First-principles data

DFT-r2SCAN run on Cd2P2O7·2H2O (P-1) finished: energy above hull = 0.0 meV/atom, cohesive energy = 4.32 eV/atom, density = 4.03 g/cm³
DFT-r2SCAN run on Fr2RbInF6 (Fm-3m) finished: energy above hull = 0.0 meV/atom, density = 5.84 g/cm³, formation energy with spin-orbit coupling = -2.971 eV/atom
r²SCAN+U run on AgCu5F12 (P-1, #2) finished: energy above hull = 9 meV/atom, density = 5.03 g/cm³
r²SCAN+U run on NiSn(BO3)2 (R-3) finished: energy above hull = 0.0 meV/atom, density = 5.17 g/cm³, formation energy with spin-orbit coupling = -2.201 eV/atom
r²SCAN+rVV10 run on LiUO2(AsO4)·4H2O (P4/n, #85) finished: energy above hull = 0.0 meV/atom, cohesive energy = 4.42 eV/atom, density = 3.66 g/cm³, formation energy with spin-orbit coupling = -1.670 eV/atom
DFT-r2SCAN run on BiAu3O6 (C2/m, #12) finished: energy above hull = 0.0 meV/atom, cohesive energy = 3.42 eV/atom, density = 10.2 g/cm³, formation energy with spin-orbit coupling = -0.439 eV/atom
DFT-r2SCAN run on LiBaGaO3 (Cmcm, #63) finished: energy above hull = 32 meV/atom, cohesive energy = 4.91 eV/atom, density = 5.75 g/cm³
r²SCAN+rVV10 run on AgHgSBr (Pmma, #51) finished: energy above hull = 10 meV/atom, cohesive energy = 2.47 eV/atom, density = 6.70 g/cm³, formation energy with spin-orbit coupling = -0.357 eV/atom; vs experiment: AgHgSBr (orthorhombic): density 6.59 g/cm³ (X-ray density)
r²SCAN+rVV10 run on ZrHSeBr (R3m, #160) finished: energy above hull = 0.0 meV/atom, cohesive energy = 4.46 eV/atom, density = 5.46 g/cm³
r²SCAN+rVV10 run on SbP2O6F (C2/c, #15) finished: energy above hull = 48 meV/atom, cohesive energy = 4.95 eV/atom, density = 3.38 g/cm³, formation energy with spin-orbit coupling = -2.155 eV/atom
DFT-r2SCAN run on CrTiO4(SO4) (P1) finished: energy above hull = 26 meV/atom, cohesive energy = 5.07 eV/atom, density = 2.66 g/cm³
r²SCAN+rVV10 run on CdGa2I6 (R3) finished: energy above hull = 0.0 meV/atom, cohesive energy = 2.37 eV/atom, density = 4.96 g/cm³, formation energy with spin-orbit coupling = -0.563 eV/atom